DFT results

We ran DFT-LDA on a free-standing 2D crystal of B2CTe (P3m1) (1 layer) and found that its cleaving energy is 0.4 J/m2. When a sheet of NiClI (R3m) (3 layers) is calculated with MACE-MPA-0+D3(BJ) (machine-learned potential), the cleaving energy is 0.3 J/m2. When a free-standing 2D crystal of CuSnO2 (P4mm) (3 layers) is calculated with DFT-LDA, the cleaving energy is 0.2 J/m2. When a free-standing 2D crystal of t-barium tin tetrafluoride (2 layers) is calculated with PBEsol+D3, the cleaving energy is 0.4 J/m2. When a free-standing 2D crystal of boron nitride (P-6m2) (3 layers) is calculated with rev-vdW-DF2, the cleaving energy is 0.4 J/m2. We ran PBE+D3(BJ) on a free-standing 2D crystal of ε-indium(II) selenide (P-6m2) (3 layers) and found that its cleaving energy is 0.3 J/m2. We ran rev-vdW-DF2 on a free-standing 2D crystal of Ge4S2SeTe (Cm) (2 layers) and found that its cleaving energy is 0.5 J/m2. When a free-standing 2D crystal of HfVS4 (P2/m) (1 layer) is calculated with PBE+D3(BJ), the cleaving energy is 0.5 J/m2. We ran PBE+D3(BJ) on a sheet of WSSe (R3m) (1 layer) and found that its cleaving energy is 0.6 J/m2. When a free-standing 2D crystal of W3MoS8 (Cm) (1 layer) is calculated with PBE+D3(BJ), the cleaving energy is 0.5 J/m2. We ran DFT-LDA on a free-standing 2D crystal of WMoTe4 (Pmn2_1) (4 layers) (remark: doubtful: it includes the strain energy of another functional's geometry) and found that its cleaving energy is 0.2 J/m2. When a free-standing 2D crystal of BiSbSTe2 (R3m) (1 layer) is calculated with PET-OMAD-S+D3(BJ) (machine-learned potential), the cleaving energy is 0.7 J/m2.